Computed values

Compound, Symmetry, System, Functional, Remark, Result
fcc Pd(110)/perovskite YScO₃(100), -, -, r2SCAN+rVV10, -, shortest nearest-neighbour distance across the interface 2.03 angstrom; interfacial dipole shift 0.84 eV
ZnBaGe, "P-6m2, hexagonal", -, DFT-PBEsol, doubtful, phonon resistivity ρph perpendicular to c at T = 300 K 91.59 μΩ cm; ρph(300 K) along c 505.2 μΩ cm; electron-phonon coupling parameter 0.360; electron MFP at 300 K 16.66 nm
Ruddlesden–Popper TiNdNaO₄, "P4/nmm, tetragonal", "Mg_Nd center, at the defect's most favorable μ limit", r2SCAN with HSE06 band edges, "further charges may be stable; The perfect crystal gains by a distortion that a defect or a carrier set off in another calculation, so it is probably unstable at 0 K, and these numbers are for the undistorted form", formation energy E_f of the defect with charge 0 for a Fermi level at the top of the valence band 2.59 eV; formation energy E_f of the defect with charge -1 for a Fermi level at the top of the valence band 3.89 eV
Ca2Si3O8, C2/m, -, DFT-r2SCAN, doubtful, harmonic average of the effective mass of holes over crystal directions 2.394 m0
MnY₂₀Si₁₁, "Amm2, orthorhombic", isolated Mn solute atom, DFT-r2SCAN, -, dopant heat of solution ΔH_sol 0.54 eV; dopant solution energy at the solubility limit 0.67 eV; ΔV per solute atom 3.6 Å3; solute-vacancy binding energy 0.01 eV
TlK₃F₄, "I4/mmm, tetragonal", -, DFT-r2SCAN, -, E_hull 15 meV/atom; atomization energy per atom 3.67 eV atom⁻¹; mass density 4.22 g/cm^3; formation energy per atom including spin-orbit coupling -2.629 eV atom⁻¹
ordered Cs₀.₂K₀.₈Cl, "Immm, orthorhombic", -, r2SCAN+rVV10, -, principal EFG component Vzz at the Cs site 6.66 ×10²¹ V/m²; (Vxx − Vyy)/Vzz at the Cs site 0.53; magnitude of the Cs quadrupole coupling constant 0.552 MHz; highest zero-field quadrupole resonance frequency of the Cs nuclei 0.115 MHz
SnSbBS₄, "P2₁, monoclinic", n-type conduction, r2SCAN + SOC, -, thermopower at 900 K for a doping level of 1e+18 cm⁻³ -692 μV K⁻¹; thermopower at 900 K for a doping level of 1e+19 cm⁻³ -494 μV K⁻¹; thermopower at 900 K for a doping level of 1e+20 cm⁻³ -302 μV K⁻¹
Ag₅MgCa, "I-4m2, tetragonal", -, HSE12s, -, DOS within ~0.4 eV of EF 0.306 states/eV per atom
Pd₅Ni₅Fe₂, "C2/m, monoclinic", -, DFT-r2SCAN, -, shortest Fe–Ni distance 2.53 angstrom; shortest Ni–Pd distance 2.55 angstrom; shortest Fe–Pd distance 2.57 angstrom
CrB-type YSi, -, "(0 1 0) surface plane, terminated by Y over Si", DFT-r2SCAN, -, E_surf 1.09 J/m2
CdPbSe₂, "Pmc2₁, orthorhombic", -, DFT-PBEsol, without LO-TO splitting, highest optical phonon frequency at Γ 190 1/cm